Compound; Space group; Case; Functional; Remark; Result
W₂PdPt₈; C2/m; -; DFT (r2SCAN); -; "orbital-resolved DOS at E_F for W 5d (eV⁻¹ per W atom) 1.04; orbital-resolved DOS at E_F for Pd 4d (eV⁻¹ per Pd atom) 0.68; orbital-resolved DOS at E_F for Pt 5d (eV⁻¹ per Pt atom) 0.66"
Sc2Zr2O7; C2/m; -; DFT (r2SCAN); has imaginary modes; "most imaginary phonon frequency -51 cm-1; phonon cut-off frequency ν_max 986 cm-1; frequency of the uppermost LO branch as q → 0 986 cm-1"
Pd₂ZrGa; Fm3̄m; (110)-oriented surface, top layer Pd₂ZrGa, then Pd₂ZrGa; DFT (r2SCAN); -; E_vac − E_F 3.95 eV
MnSc₃N₄; Cmmm; -; r2SCAN+SOC; -; "magnetocrystalline anisotropy coefficient 0.20 MJ/m³; magnetocrystalline anisotropy energy 0.11 meV per magnetic atom"
TiNi₅Si; P4/mmm; -; DFT (r2SCAN); -; "avg. Bader vol. (Ti) 8.9 Å³; avg. Bader vol. (Ni) 12.5 Å³; avg. Bader vol. (Si) 10.6 Å³"
Sr2Sn; Pnma; (100) surface, ending in Sr over Sr, from the bulk band edges; hybrid DFT (HSE06); -; E_vac − E_CBM 1.71 eV
HfZrO4; Pc; Ti on Hf's site next to interstitial H, an ordered alloy; hybrid DFT (HSE06); shallow levels aren't counted; "maximum stable charge 2 e; lowest stable q -3 e"
Ag₂Pd(SO₄)₂; P1̄; -; DFT (r2SCAN); -; maximum polar LO phonon wavenumber 1237 cm-1
C₁₈H₁₃BrS; P1̄; -; r2SCAN+rVV10; -; atomic volume 10.2 Å³/atom
calcium subnitride; R3̄m; -; DFT (r2SCAN); -; net magnetic moment μ 0.00 μB per atom
KPO₂H₂; C2/c; Ge_P, 1 of 4 replaced; mBJ; -; "calculated largest energy gap near the Fermi level 5.746 eV; calculated HOMO-LUMO gap 1.545 eV"
Zn₂SnGeN₄; I4̄; V_Sn×, Sn-rich conditions; DFT (r2SCAN); -; ΔM_tot 0.0 μ_B